According to G₀W₀@PBEsol, Cu5ZnP (space group P4/mmm) (start: PBEsol) has a PBEsol+G0W0 quasiparticle lifetime of electrons 2 eV above the Fermi level of 11.0 fs, a PBEsol+G₀W₀ inelastic mean free path (IMFP) of 2 eV electrons of 9.4 nm, a hole lifetime at 2 eV (G0W0 on PBEsol) of 12.8 fs, a hole inelastic mean free path at 2 eV (G0W0 on top of PBEsol) of 2.3 nm and a PBEsol+G₀W₀ inelastic mean free path (IMFP) of 5 eV electrons of 3.0 nm.
At the G₀W₀@PBEsol level, Ti5Tc3 (space group P4/mmm) (start: PBEsol) shows a PBEsol+G0W0 quasiparticle lifetime of electrons 2 eV above the Fermi level of 7.4 fs, a PBEsol+G₀W₀ inelastic mean free path (IMFP) of 2 eV electrons of 1.5 nm, a hole lifetime at 2 eV (G0W0 on PBEsol) of 4.3 fs, a hole inelastic mean free path at 2 eV (G0W0 on top of PBEsol) of 0.8 nm and a PBEsol+G₀W₀ inelastic mean free path (IMFP) of 5 eV electrons of 0.7 nm.